Simulation summary

## Sr4PbO6 (R-3c)
r²SCAN shifted to the HSE06 gap results
long-wavelength refractive index: 1.95
electronic part of the relative permittivity (εel): 3.78
589 nm refractive index: 2.00
birefringence Δn at long wavelengths: 0.017
birefringence (λ = 589 nm): 0.014
Abbe's number: 24